{"formula": "neodymium oxide bromide", "sg": "P4/nmm", "xc": "r2SCAN", "conduction-band density-of-states effective mass [m_0]": 1.3, "effective density of states for electrons at T = 300 K [cm⁻³]": 3.8e+19, "E_CB2 − E_CB1 [eV]": 0.00, "m_h [m_0]": 2.0, "valence band DOS mass [m_0]": 2.5, "VB effective density of states at 300 K [cm⁻³]": 1e+20}
{"formula": "C14H14Cl2N2OZn", "sg": "P-1", "xc": "r²SCAN+rVV10", "conduction-band density-of-states effective mass [m_0]": 7.4, "effective density of states for electrons at T = 300 K [cm⁻³]": 5.1e+20, "E_CB2 − E_CB1 [eV]": 0.04, "m_h [m_0]": 2.7, "valence band DOS mass [m_0]": 3.7, "VB effective density of states at 300 K [cm⁻³]": 1.8e+20}
{"formula": "Na2Mn(SO4)2·2H2O", "sg": "P21/c", "xc": "r²SCAN+U", "conduction-band density-of-states effective mass [m_0]": 0.53, "effective density of states for electrons at T = 300 K [cm⁻³]": 9.7e+18, "energy offset of the next same-spin conduction band [eV]": 0.35, "m_h [m_0]": 28, "valence band DOS mass [m_0]": 11, "VB effective density of states at 300 K [cm⁻³]": 9.3e+20}
{"formula": "Rb3BaMg2H9", "sg": "P-3m1", "xc": "r2SCAN", "conduction-band density-of-states effective mass [m_0]": 1.3, "effective density of states for electrons at T = 300 K [cm⁻³]": 3.7e+19, "E_CB2 − E_CB1 [eV]": 0.88, "m_h [m_0]": 0.91, "valence band DOS mass [m_0]": 3.0, "VB effective density of states at 300 K [cm⁻³]": 1.3e+20}
{"formula": "C15H14N2", "sg": "Fdd2", "xc": "r²SCAN+rVV10", "conduction-band density-of-states effective mass [m_0]": 13, "effective density of states for electrons at T = 300 K [cm⁻³]": 1.1e+21, "E_CB2 − E_CB1 [eV]": 0.00, "m_h [m_0]": 7.1, "valence band DOS mass [m_0]": 7.0, "VB effective density of states at 300 K [cm⁻³]": 4.7e+20}
{"formula": "C26H36Al2Cl6N2", "sg": "P-1", "xc": "r²SCAN+rVV10", "conduction-band density-of-states effective mass [m_0]": 14, "effective density of states for electrons at T = 300 K [cm⁻³]": 1.4e+21, "E_CB2 − E_CB1 [eV]": 3.29, "m_h [m_0]": 20, "valence band DOS mass [m_0]": 8.0, "VB effective density of states at 300 K [cm⁻³]": 5.7e+20}
{"formula": "C4H9N7", "sg": "P21/m", "xc": "r²SCAN+rVV10", "conduction-band density-of-states effective mass [m_0]": 5.4, "effective density of states for electrons at T = 300 K [cm⁻³]": 3.2e+20, "E_CB2 − E_CB1 [eV]": 0.00, "m_h [m_0]": 10, "valence band DOS mass [m_0]": 11, "VB effective density of states at 300 K [cm⁻³]": 9.6e+20}
{"formula": "K3UI2Cl6", "sg": "C2/m", "xc": "r²SCAN+U", "conduction-band density-of-states effective mass [m_0]": 13, "effective density of states for electrons at T = 300 K [cm⁻³]": 1.2e+21, "energy offset of the next same-spin conduction band [eV]": 0.00, "energy distance to the bottom of the conduction band of opposite spin [eV]": 0.51, "m_h [m_0]": 5.4, "valence band DOS mass [m_0]": 5.9}
{"formula": "Rb8O3Cl2", "sg": "C2/m", "xc": "r²SCAN+rVV10", "conduction-band density-of-states effective mass [m_0]": 0.45, "effective density of states for electrons at T = 300 K [cm⁻³]": 7.5e+18, "E_CB2 − E_CB1 [eV]": 1.53, "m_h [m_0]": 12, "valence band DOS mass [m_0]": 12, "VB effective density of states at 300 K [cm⁻³]": 1.1e+21}
{"formula": "KLiS2O7", "sg": "P-1", "xc": "r2SCAN", "conduction-band density-of-states effective mass [m_0]": 0.63, "effective density of states for electrons at T = 300 K [cm⁻³]": 1.3e+19, "E_CB2 − E_CB1 [eV]": 0.97, "m_h [m_0]": 9.2, "valence band DOS mass [m_0]": 11, "VB effective density of states at 300 K [cm⁻³]": 9.7e+20}
{"formula": "Cs2SnS14", "sg": "P21/c", "xc": "r²SCAN+rVV10", "conduction-band density-of-states effective mass [m_0]": 2.0, "effective density of states for electrons at T = 300 K [cm⁻³]": 6.9e+19, "E_CB2 − E_CB1 [eV]": 0.00, "m_h [m_0]": 9.1, "valence band DOS mass [m_0]": 8.9, "VB effective density of states at 300 K [cm⁻³]": 6.7e+20}
{"formula": "Rb8Br5Cl3", "sg": "R-3m", "xc": "r²SCAN+rVV10", "conduction-band density-of-states effective mass [m_0]": 0.40, "effective density of states for electrons at T = 300 K [cm⁻³]": 6.3e+18, "E_CB2 − E_CB1 [eV]": 1.01, "m_h [m_0]": 6.7, "valence band DOS mass [m_0]": 7.9, "VB effective density of states at 300 K [cm⁻³]": 5.6e+20}
{"formula": "strontium magnesium tetrafluoride", "sg": "Cmcm", "xc": "r2SCAN", "conduction-band density-of-states effective mass [m_0]": 0.58, "effective density of states for electrons at T = 300 K [cm⁻³]": 1.1e+19, "E_CB2 − E_CB1 [eV]": 2.22, "m_h [m_0]": 8.6, "valence band DOS mass [m_0]": 17, "VB effective density of states at 300 K [cm⁻³]": 1.8e+21}
{"formula": "WP4O12", "sg": "C2/m", "xc": "r²SCAN+U", "conduction-band density-of-states effective mass [m_0]": 14, "effective density of states for electrons at T = 300 K [cm⁻³]": 1.4e+21, "energy offset of the next same-spin conduction band [eV]": 0.00, "valence band DOS mass [m_0]": 23, "VB effective density of states at 300 K [cm⁻³]": 2.8e+21, "splitting between the top valence band and the next same-spin band [eV]": 0.00}
{"formula": "Na2SrPbBr6", "sg": "R3", "xc": "r²SCAN+rVV10", "conduction-band density-of-states effective mass [m_0]": 1.3, "effective density of states for electrons at T = 300 K [cm⁻³]": 3.7e+19, "E_CB2 − E_CB1 [eV]": 0.40, "m_h [m_0]": 3.7, "valence band DOS mass [m_0]": 8.2, "VB effective density of states at 300 K [cm⁻³]": 5.9e+20}
{"formula": "Sr2Ir3O8", "sg": "C2/m", "xc": "r2SCAN", "conduction-band density-of-states effective mass [m_0]": 5.4, "effective density of states for electrons at T = 300 K [cm⁻³]": 3.1e+20, "energy offset of the next same-spin conduction band [eV]": 0.13, "m_h [m_0]": 3.6, "valence band DOS mass [m_0]": 4.8, "VB effective density of states at 300 K [cm⁻³]": 2.6e+20}